Simulation summary

Compound; Space group; Theory; Result
KCl₂; C2/m; HSE; "unit cell volume 404.5 Å³; number of atoms in the cell 12"
ordered Si₀.₅Sn₀.₅; Imm2; GGA-PBEsol; "volume of the conventional unit cell 537.1 Å³; number of atoms in the cell 20"
NbBiSe₄; P2/c; r²SCAN+rVV10; "volume of the unit cell 322.2 Å³; number of formula units Z 2"
Hf₃Na₂Cl₈; R3m; r²SCAN; cell volume V (hexagonal axes, Z = 3) 892.4 Å³
Y₈S₃; R3̄m; GGA-PBEsol; "cell volume (hexagonal axes) 859.6 Å³; number of atoms in the cell 33"
Ga₄InAs₄Sb; R3m; GGA-PBEsol; "volume of the conventional unit cell (hexagonal axes) 746.7 Å³; number of formula units Z 3"
AuCu₂Y₂Ca; I4mm; r²SCAN+D3(BJ)-ATM; unit cell volume (Z = 4) 520.9 Å³
Zn2TeSe; R3m; r²SCAN+rVV10; "unit-cell volume (hexagonal axes) 303.0 Å³; number of formula units Z 3"